Calculations on La2MnGaO6 in P21/c with r2SCAN+U yield a unit cell volume of 241.8 Å³ and a number of atoms in the cell of 20.
Calculations on Mg2CdO3 in C2/m with PBEsol yield a unit cell volume of 255.9 Å³ and a number of atoms in the cell of 24.